| Compound | Space group | System | Functional | Remark | Result |
|---|---|---|---|---|---|
| Ti3Mn2 | P4/mmm | Ni substituting for Mn (site 1 of 2), 1 in 16 | DFT-r2SCAN | doubtful: the cells may be in different spin or electronic states, so their differences needn't come from the stated change | density of states within about 0.4 eV of the Fermi energy 0.952 states/eV per atom; spin polarization around the Fermi energy -47.54 %; net spin magnetic moment per cell 9.893 Bohr magnetons |
| Ta₂NbRu₆Pt₃ | C2/m | at a pressure of 6 GPa | DFT-PBEsol | - | density of states within about 0.4 eV of the Fermi energy 0.708 states/eV per atom |
| Hf₅TiN₆ | P2/m | point defect Cl_N (site 4 of 4), 1 out of 12 | DFT-PBEsol | - | density of states within about 0.4 eV of the Fermi energy 0.341 states/eV per atom |
| Fe₄CoPd₂Ni | P4/mmm | - | r2SCAN+rVV10 | - | density of states within about 0.4 eV of the Fermi energy 0.712 states/eV per atom; spin polarization around the Fermi energy -65.08 %; max. atomic spin moment m_s 3.138 Bohr magnetons |
| ordered W₀.₇₅Mo₀.₂₅Si₂ | Cmmm | under biaxial strain of +3.6% in the (010) plane | DFT-PBEsol | - | density of states within about 0.4 eV of the Fermi energy 0.142 states/eV per atom; energy relative to the unstrained structure 51.89 meV/atom; direction-averaged in-plane stress σ_ip (positive for tension) 16.25 GPa |
| PdAsO₄ | I4₁md | - | DFT-HSE06 | - | density of states within about 0.4 eV of the Fermi energy 0.270 states/eV per atom |
| BaIrZnIn | R3m | point defect Cu_Zn, 1 out of 8 | DFT-r2SCAN | - | density of states within about 0.4 eV of the Fermi energy 0.556 states/eV per atom |
| In₈B₂AsPSb₈ | C222 | - | PBEsol+D3(BJ) | - | density of states within about 0.4 eV of the Fermi energy 0.119 states/eV per atom |
| α-ditantalum carbide | P3̄m1 | point defect Sn_Ta, 1 out of 18 | DFT (LDA) | - | density of states within about 0.4 eV of the Fermi energy 0.302 states/eV per atom |
| SrPtSi₃ | Fmm2 | - | DFT-HSE06 | - | density of states within about 0.4 eV of the Fermi energy 0.254 states/eV per atom |
| Nb₂Ir₃Pt₃ | Fmmm | - | DFT-PBEsol | - | density of states within about 0.4 eV of the Fermi energy 0.594 states/eV per atom; shear modulus (VRH average) 161.2 GPa; aggregate Young's modulus Y (VRH) 412.9 GPa; highest Γ-point phonon frequency of the simulation cell 196.9 cm⁻¹; enthalpy of mixing ΔH_mix from the Pm3̄m end members NbIr₃ and NbPt₃ -4.989 meV/atom; ν_H 0.280 |
| NaPoSeS | I-4m2 | 1 + 1 superlattice | DFT-HSE06 | doubtful | density of states within about 0.4 eV of the Fermi energy 0.166 states/eV per atom |